Calculated properties

orthorhombic YbRuB₄ (Pbam) was studied in r2SCAN, where its bulk elastic modulus equals 222 GPa.
tetragonal Hf₃Ni₁₂Ga (P4/mmm) was studied in r2SCAN, where its main component Vzz of the EFG tensor at Ga equals -0.22 ×10²¹ V/m², its η of the EFG at Ga equals 0.00, its magnitude of the Ga quadrupole coupling constant equals 0.897 MHz and its highest pure quadrupole resonance frequency of gallium equals 0.449 MHz.
Within r2SCAN, monoclinic Li₂Sc₂TiS₆ (C2/m) is found to have an energy above the convex hull of 24 meV per atom, an atomisation energy per atom of 4.91 eV atom⁻¹ and a crystal density of 2.75 g/cm^3.
Within SCAN+rVV10, the (112̄0) face of hexagonal Mg₃Pd (P6₃/mmc) (6.9 Å thick film) is found to have a density of electronic states g(E) within roughly 0.2 eV on either side of the Fermi level of 0.435 states/eV per atom.
Within PBEsol, tetragonal YHfNi (P4/nmm) is found to have an elastic stiffness constant C33 of 152.0 GPa, an elastic stiffness constant C44 of 28.85 GPa, a Poisson's ratio (Voigt–Reuss–Hill average) of 0.325, a polycrystalline longitudinal sound velocity of 4.063 km s⁻¹, an isotropic aggregate VS of 2.069 km s⁻¹ and a Debye temperature from elastic wave velocities of 250.6 K.
Within r2SCAN+rVV10, hexagonal MoSe₂(0001)/orthorhombic SrBi₂Ta₂O₉(110) is found to have a work of separation (WoS) of 0.33 J m⁻², a closest atomic contact across the interface of 2.86 angstrom and an interface dipole potential step ΔV of -0.13 eV.
Within r2SCAN+rVV10, orthorhombic ZrSi(001)/hexagonal AlN(112̄0), coincidence cell 2 is found to have a closest atomic contact across the interface of 1.87 angstrom and an interface dipole potential step ΔV of -0.0277 eV.
tetragonal LaAu₂Ga₂ (I4/mmm) was studied in r2SCAN, where its reflectivity at 450 nm equals 50 %, its reflectivity at 550 nm equals 57 %, its reflectivity at 633 nm equals 63 % and its reflectivity at 650 nm equals 65 %.
The (010) face of orthorhombic CsSeCN (Pnma) (CsSeCN-terminated, with CsSeCN beneath, from the bulk band edges) was studied in HSE06, where its surface IP equals 5.67 eV.
The (100) face of tetragonal AgBiF₄ (P4/mmm) (terminated by a half-occupied layer of BiF₂, with AgF₂ beneath, from the bulk band edges) was studied in HSE06, where its surface IP equals 6.42 eV.
CaMg5Pd6 (P2/m) was studied in r2SCAN, where its Pd 4d PDOS per atom integrated over occupied states equals 9.7 and its band center ε_4d − EF of occupied Pd states equals -3.18 eV.
Within r2SCAN+rVV10, orthorhombic La₅As₄Te (Immm) is found to have a reflectivity at 450 nm of 33 %, a reflectivity at 550 nm of 32 %, a reflectivity at 633 nm of 34 % and a reflectivity at 650 nm of 34 %.